First-principles data

1. I4/mmm VNi3(101) on F-43m CdSe(110): r2SCAN+rVV10 with HSE06 band edges (remark: this method failed a lab check: a barrier's change between two metals on one substrate) n-type Schottky barrier height -0.305 eV, p-type Schottky barrier height 1.70 eV
2. hexagonal ZrNi3(10-10)/rhombohedral B(10-11) Schottky contact: r2SCAN+rVV10 with HSE06 band edges (remark: this method failed a lab check: a barrier's change between two metals on one substrate) n-type Schottky barrier height 1.35 eV, p-type Schottky barrier height 0.70 eV
3. face-centered cubic Ag(110)/rhombohedral SrCN2(01-12) Schottky contact: r2SCAN+rVV10 with HSE06 band edges (remark: this method failed a lab check: a barrier's change between two metals on one substrate) n-type Schottky barrier height 2.23 eV, p-type Schottky barrier height 2.18 eV
4. V2C on InP(001): r2SCAN with HSE06 band edges (remark: this method failed its lab check) n-type Schottky barrier height 0.34 eV, p-type Schottky barrier height 1.00 eV
5. palladium substitution for nickel at the type B interface between NiSi2(111) and Si(111), incorporated dose: 1.95x10^14 at/cm2: DFT-r2SCAN (remark: another sort of site lies lower; an idealized interface; this method failed its lab check) ΦBn 0.65 eV, Schottky barrier height to p-type material, φBp 0.13 eV
6. CdZnTe2(110) contacted by Ru2Si: r2SCAN with HSE06 band edges (remark: this method failed a lab check: a barrier's change between two contacts on one III–V crystal; this method failed a lab check: a barrier's change between two nitrides or other such compounds on Si or Ge) n-type Schottky barrier height 0.592 eV, p-type Schottky barrier height 0.885 eV
7. C15 PrMg2(100)/tetragonal BaO2(001) Schottky contact: r2SCAN+rVV10 with HSE06 band edges (remark: this method failed a lab check: a barrier's change between two metals on one substrate; 4f levels left out) n-type Schottky barrier height 0.72 eV, p-type Schottky barrier height 3.13 eV
8. cubic FeRh(100)/trigonal Te(10-10) Schottky contact: r2SCAN+rVV10 with HSE06 band edges (remark: this method failed a lab check: a barrier's change between two metals on one substrate) n-type Schottky barrier height 0.36 eV, p-type Schottky barrier height 0.05 eV
9. Pm-3m VRh3(110) on Fm-3m ZrO2(110): r2SCAN+rVV10 with HSE06 band edges (remark: this method failed a lab check: a barrier's change between two metals on one substrate) n-type Schottky barrier height 1.33 eV, p-type Schottky barrier height 3.67 eV
10. Ge(001) contacted by Cu3Se2: r2SCAN with HSE06 band edges (remark: this method failed its lab check) n-type Schottky barrier height 0.71 eV, p-type Schottky barrier height -0.05 eV
11. cubic NiAl(110)/rhombohedral Al2O3(01-12) Schottky contact, fit 2: r2SCAN+rVV10 with HSE06 band edges (remark: this method failed a lab check: a barrier's change between two metals on one substrate) n-type Schottky barrier height 3.71 eV, p-type Schottky barrier height 4.48 eV
12. Al3Sc(111)/LaScO3(100) (orthorhombic perovskite type): r2SCAN+rVV10 with HSE06 band edges n-type Schottky barrier height 1.89 eV
13. Fm-3m Al(111) on R-3 La4Ti3O12(0001): r2SCAN+rVV10 with HSE06 band edges (remark: this method failed a lab check: a barrier's change between two metals on one substrate) n-type Schottky barrier height 0.347 eV, p-type Schottky barrier height 4.15 eV
14. tetragonal TiAlN2(001) [rock salt (100)]/monoclinic LuTaO4(010) Schottky contact: r2SCAN+rVV10 with HSE06 band edges (remark: this method failed a lab check: a barrier's change between two metals on one substrate) n-type Schottky barrier height 1.05 eV, p-type Schottky barrier height 4.65 eV
15. InAlP2(001) contacted by ScIr: r2SCAN with HSE06 band edges (remark: this method failed its lab check) n-type Schottky barrier height 0.94 eV, p-type Schottky barrier height 1.29 eV
16. I4/mcm Ta2Si(101) on P42/nmc ZrO2(001): r2SCAN+rVV10 with HSE06 band edges (remark: this method failed a lab check: a barrier's change between two metals on one substrate) n-type Schottky barrier height 1.23 eV, p-type Schottky barrier height 4.46 eV
17. Zn(0001)/Sr-terminated SrZrO3(101) (orthorhombic perovskite type): r2SCAN+rVV10 with HSE06 band edges n-type Schottky barrier height 1.73 eV
18. hexagonal Ta4AlC3(0001)/tetragonal HgCdTe2(001) [zincblende (100)] Schottky contact: r2SCAN+rVV10 with HSE06 band edges (remark: this method failed a lab check: a barrier's change between two metals on one substrate) n-type Schottky barrier height -0.40 eV, p-type Schottky barrier height 0.83 eV
19. CdTe(001) contacted by Pd3Sn: r2SCAN with HSE06 band edges (remark: this method failed its lab check) n-type Schottky barrier height 0.45 eV, p-type Schottky barrier height 0.80 eV
20. orthorhombic YGe3(010)/Ruddlesden-Popper Ca3Ti2O7(100) Schottky contact: r2SCAN+rVV10 with HSE06 band edges (remark: this method failed a lab check: a barrier's change between two metals on one substrate) n-type Schottky barrier height 0.181 eV, p-type Schottky barrier height 3.85 eV
21. I41/amd WB(001) on P41212 TeO2(101): r2SCAN+rVV10 with HSE06 band edges (remark: this method failed a lab check: a barrier's change between two metals on one substrate) n-type Schottky barrier height 1.62 eV, p-type Schottky barrier height 2.51 eV
22. Ti3Ir on CdSe(10-10): r2SCAN with HSE06 band edges (remark: this method failed its lab check) n-type Schottky barrier height -0.21 eV, p-type Schottky barrier height 1.62 eV
23. P63/mmc Zr3Al3C5(0001) on Fm-3m CrN(100): r2SCAN+rVV10 with HSE06 band edges (remark: this method failed a lab check: a barrier's change between two metals on one substrate) n-type Schottky barrier height 0.25 eV, p-type Schottky barrier height 1.37 eV
24. GaP(110) contacted by PdCu3: r2SCAN with HSE06 band edges (remark: this method failed its lab check) n-type Schottky barrier height 1.22 eV, p-type Schottky barrier height 1.01 eV